DFT results

| compound | symmetry | functional | result | measured |
|---|---|---|---|---|
| Rb2PaI5Br | I4mm | r²SCAN+rVV10 | energy above the convex hull 25 meV/atom; cohesive energy 3.42 eV per atom; ρ 4.68 g cm⁻³; spin-orbit-corrected formation energy per atom -1.493 eV per atom | - |
| K2CuIBr6 | I4/mmm | r²SCAN+rVV10 | energy above the convex hull 94 meV/atom; cohesive energy 2.49 eV per atom; ρ 3.69 g cm⁻³; spin-orbit-corrected formation energy per atom -0.860 eV per atom | - |
| 12R-Ba4CeMn3O12 | - | r²SCAN+U | energy above the convex hull 0.0 meV/atom; ρ 6.19 g cm⁻³ | - |
| C6H10Cl2Cu2N2O2 | No. 15 | r²SCAN+rVV10 | energy above the convex hull 223 meV/atom; cohesive energy 4.34 eV per atom; ρ 2.09 g cm⁻³ | - |
| InOsO4 | No. 14 | r²SCAN | energy above the convex hull 1 meV/atom; cohesive energy 5.05 eV per atom; ρ 8.64 g cm⁻³; spin-orbit-corrected formation energy per atom -1.407 eV per atom | - |
| CrO(PO4) | No. 9 | r²SCAN+U | energy above the convex hull 42 meV/atom; ρ 2.90 g cm⁻³ | - |
| RbTlRhCl6 | No. 149 | r²SCAN+rVV10 | energy above the convex hull 107 meV/atom; cohesive energy 3.08 eV per atom; ρ 3.64 g cm⁻³; spin-orbit-corrected formation energy per atom -1.193 eV per atom | - |
| ThCN | No. 12 | r²SCAN | energy above the convex hull 30 meV/atom; cohesive energy 7.26 eV per atom; ρ 8.42 g cm⁻³; spin-orbit-corrected formation energy per atom -1.141 eV per atom | - |
| KLiCa2Cl6 | R3 | r²SCAN+rVV10 | energy above the convex hull 52 meV/atom; cohesive energy 4.02 eV per atom; ρ 2.13 g cm⁻³ | - |
| Zr2FePtBi2 | No. 122 | r²SCAN | energy above the convex hull 71 meV/atom; cohesive energy 4.89 eV per atom; ρ 11.03 g cm⁻³; spin-orbit-corrected formation energy per atom -0.454 eV per atom | - |
| Bi4Ru2O11 | P-1 | r²SCAN | energy above the convex hull 2 meV/atom; cohesive energy 4.35 eV per atom; ρ 8.56 g cm⁻³; spin-orbit-corrected formation energy per atom -1.120 eV per atom | - |
| CuFe2S4 | No. 160 | r²SCAN | energy above the convex hull 88 meV/atom; cohesive energy 4.02 eV per atom; ρ 4.63 g cm⁻³ | - |
| CuZnPdF6 | No. 163 | r²SCAN | energy above the convex hull 34 meV/atom; cohesive energy 3.55 eV per atom; ρ 5.30 g cm⁻³ | - |
| CsTlPuSe3 | No. 11 | r²SCAN+rVV10 | energy above the convex hull 26 meV/atom; cohesive energy 3.82 eV per atom; ρ 6.89 g cm⁻³ | - |
| C13H7Cl2F4Hg2NO2 | No. 4 | r²SCAN+rVV10 | energy above the convex hull 427 meV/atom; cohesive energy 4.68 eV per atom; ρ 3.34 g cm⁻³; spin-orbit-corrected formation energy per atom -0.331 eV per atom | - |
| Zn2NF | No. 122 | r²SCAN | energy above the convex hull 29 meV/atom; cohesive energy 3.14 eV per atom; ρ 5.16 g cm⁻³ | - |
| C4H10N12O8 | C2/c | r²SCAN+rVV10 | energy above the convex hull 565 meV/atom; cohesive energy 4.10 eV per atom; ρ 1.80 g cm⁻³ | - |
| Rb2MoSe4 | No. 62 | r²SCAN+rVV10 | energy above the convex hull 0.0 meV/atom; cohesive energy 3.62 eV per atom; ρ 4.23 g cm⁻³ | - |
| 2H-BaMnO3 | No. 194 | r²SCAN+U | energy above the convex hull 0.0 meV/atom; ρ 5.83 g cm⁻³ | BaMnO3 (β, hexagonal, P63/mmc): density = 6.11 g/cm³ (X-ray density) |
| Rb2IrO2F4 | No. 12 | r²SCAN | energy above the convex hull 25 meV/atom; cohesive energy 3.97 eV per atom; ρ 5.30 g cm⁻³; spin-orbit-corrected formation energy per atom -2.008 eV per atom; cohesive energy per atom with spin-orbit coupling (SOC) 3.91 eV per atom | - |
| C24H20CuN14O6 | No. 2 | r²SCAN+rVV10 | energy above the convex hull 371 meV/atom; cohesive energy 4.95 eV per atom; ρ 1.77 g cm⁻³ | - |
| Li3Sr2Br7 | No. 36 | r²SCAN+rVV10 | energy above the convex hull 75 meV/atom; cohesive energy 3.60 eV per atom; ρ 3.54 g cm⁻³ | - |
| Ac4N2Te2Se | No. 12 | r²SCAN+rVV10 | energy above the convex hull 4 meV/atom; cohesive energy 5.56 eV per atom; ρ 7.80 g cm⁻³; spin-orbit-corrected formation energy per atom -1.919 eV per atom | - |
| PbMg(SO4)2 | No. 12 | r²SCAN | energy above the convex hull 0.0 meV/atom; cohesive energy 4.62 eV per atom; ρ 4.41 g cm⁻³; spin-orbit-corrected formation energy per atom -1.824 eV per atom | - |
| BiAl2Te4 | I4/m | r²SCAN+rVV10 | energy above the convex hull 85 meV/atom; cohesive energy 3.25 eV per atom; ρ 5.55 g cm⁻³; spin-orbit-corrected formation energy per atom -0.363 eV per atom | - |
| C4H14Al2N2O10P2 | No. 14 | r²SCAN+rVV10 | energy above the convex hull 71 meV/atom; cohesive energy 4.72 eV per atom; ρ 2.17 g cm⁻³ | - |
| Cu3OF5 | Pc | r²SCAN | energy above the convex hull 73 meV/atom; cohesive energy 3.65 eV per atom; ρ 5.14 g cm⁻³ | - |
| Li3Mn4O8 | C2/m | r²SCAN+U | energy above the convex hull 36 meV/atom; ρ 4.23 g cm⁻³ | - |
| Tl3Sn2TaSe6 | No. 12 | r²SCAN+rVV10 | energy above the convex hull 3 meV/atom; cohesive energy 3.82 eV per atom; ρ 7.65 g cm⁻³; spin-orbit-corrected formation energy per atom -0.570 eV per atom | - |
| Mg7(HAsO4)4(AsO4)2 | No. 2 | r²SCAN | energy above the convex hull 0.0 meV/atom; cohesive energy 4.58 eV per atom; ρ 3.65 g cm⁻³ | - |
| Rb3Th2NpN6 | No. 12 | r²SCAN | energy above the convex hull 67 meV/atom; cohesive energy 4.99 eV per atom; ρ 7.47 g cm⁻³; spin-orbit-corrected formation energy per atom -1.079 eV per atom | - |
| K2SiTe5 | No. 140 | r²SCAN+rVV10 | energy above the convex hull 5 meV/atom; cohesive energy 3.00 eV per atom; ρ 4.61 g cm⁻³; spin-orbit-corrected formation energy per atom -0.592 eV per atom | - |